NbGe [Immm]; DFT (r2SCAN); cell volume V (Z = 4): 141.1 Å³
Ba(N$_{3}$)I [P2$_{1}$/m]; DFT (r2SCAN); unit cell volume (10 atoms): 231.2 Å³
PdCo3GeSi3 [R3]; PET-MAD-S 1.6 (machine-learned potential); unit cell volume (hexagonal axes): 282.3 Å³; number of atoms in the cell: 24
ZrNiCu$_{4}$ [F$\bar{4}$3m]; DFT-PBEsol; conventional cell volume: 306.5 Å³; number of atoms in the cell: 24
B$_{2}$AsSb [P$\bar{4}$m2]; PBE+D3(BJ); volume of the unit cell: 62.98 Å³; number of atoms in the cell: 4
KMnVO$_{4}$ [Cmcm]; r2SCAN+U; cell volume: 387.5 Å³; number of atoms in the cell: 28; volume per atom: 13.84 Å³
Li$_{2}$MgTi$_{3}$O$_{8}$ [R$\bar{3}$m]; DFT (r2SCAN); volume of the unit cell (hexagonal axes): 441.4 Å³; number of formula units Z: 3; volume per atom: 10.51 Å³
alpha-silicon nitride [P31c]; DFT (r2SCAN); cell volume V: 292.6 Å³; number of formula units Z: 4
Na$_{7}$Ba$_{14}$CaN$_{6}$ [R$\bar{3}$c]; r2SCAN+rVV10; cell volume (hexagonal axes, Z = 6): 6984 Å³; volume per atom: 41.57 Å³
Ti$_{2}$Te [Pnma]; DFT (r2SCAN); volume of the unit cell (36 atoms): 688.0 Å³
La$_{3}$Ag [P6$_{3}$/mmc]; DFT-PBEsol; cell volume (8 atoms): 230.6 Å³; volume per atom: 28.83 Å³
Sc$_{2}$AlN$_{3}$ [Immm]; MS2; cell volume V (12 atoms): 125.7 Å³
antifluorite rubidium telluride [Fm$\bar{3}$m]; DFT (r2SCAN); unit cell volume: 625.6 Å³; number of formula units Z: 4
cubic antiperovskite Mg$_{3}$NAs; DFT-PBEsol; conventional cell volume: 74.40 Å³; number of atoms in the cell: 5; volume per atom: 14.88 Å³
CuGa$_{3}$As$_{2}$Te$_{2}$ [P$\bar{4}$m2]; r2SCAN+rVV10; unit cell volume (Z = 1): 197.0 Å³; volume per atom: 24.63 Å³
ScNbCr$_{4}$ [F$\bar{4}$3m]; DFT (r2SCAN); cell volume (24 atoms): 338.7 Å³